Formula, Space group, Theory, Result
GaIn2N3, "Pm, no. 6", DFT-PBEsol, cell volume V (Z = 2) 168.5 Å³
H2LiPt, "P4/mmm, no. 123", DFT-r2SCAN, unit-cell volume (Z = 1) 35.20 Å³; volume per atom 8.800 Å³
Cl5Eu3HS, "Cm, no. 8", r2SCAN+rVV10, cell volume V (20 atoms) 504.2 Å³; volume per atom 25.21 Å³
rubidium aluminate, "Fd-3m, no. 227", DFT-PBEsol, conventional cell volume 520.5 Å³; number of formula units Z 8